Calculated properties

At the DFT (PBEsol) level, Ga2Cu3Pt3 (space group Pmmm) shows a unit cell volume of 107.4 Å³ and a number of formula units Z of 1.

According to r2SCAN meta-GGA, RhLiNaCl6 (space group P-31c) has a cell volume (Z = 2) of 403.6 Å³.

According to r2SCAN meta-GGA, NbWAl10 (space group R-3) has a cell volume (hexagonal axes) of 558.3 Å³, a number of formula units Z of 3 and a volume per atom of 15.51 Å³.

According to r2SCAN meta-GGA, ZrCuSiAs-type LaZnAsO (space group P4/nmm) has a unit cell volume (Z = 2) of 152.4 Å³.

At the PET-OMAD-S (machine-learned potential) level, monoclinic ZrO2 (space group P21/c) shows a conventional cell volume (Z = 4) of 139.3 Å³.

At the r2SCAN+rVV10 level, CsCoS2 (space group R3m) shows a conventional cell volume (hexagonal axes) of 245.4 Å³ and a number of formula units Z of 3.

At the r2SCAN meta-GGA level, AlRbO2 (space group I-42d) shows a volume of the unit cell (Z = 4) of 247.4 Å³.

At the r2SCAN meta-GGA level, GaAgAu2 (space group P4/mmm) shows a volume of the conventional unit cell (Z = 1) of 68.36 Å³.

At the r2SCAN meta-GGA level, AgSbF6 (space group Fm-3m) shows a cell volume of 638.2 Å³ and a number of atoms in the cell of 32.

At the r2SCAN meta-GGA level, InHg2AgS4 (space group I-42m) shows a unit cell volume of 405.1 Å³ and a number of atoms in the cell of 16.

At the r2SCAN+rVV10 level, YbBr3 (space group C2/m) shows a unit cell volume of 525.4 Å³ and a number of atoms in the cell of 16.

At the MACE-MPA-0 (machine-learned potential) level, Ag3Co (space group Imm2) shows a volume of the unit cell of 131.4 Å³ and a number of formula units Z of 2.

According to r2SCAN meta-GGA, AgKSiO3 (space group C2/c) has a unit cell volume of 335.2 Å³ and a number of formula units Z of 4.

According to r2SCAN meta-GGA, ZrTa2CN2 (space group Pm) has a unit cell volume (6 atoms) of 73.83 Å³.

At the DFT (PBE) level, SmLa (space group R-3m) shows a unit cell volume (hexagonal axes) of 223.1 Å³, a number of formula units Z of 3 and a volume per atom of 37.19 Å³.

According to r2SCAN+SOC, MoScC2 (space group P63/mmc) has a cell volume of 88.61 Å³ and a number of atoms in the cell of 8.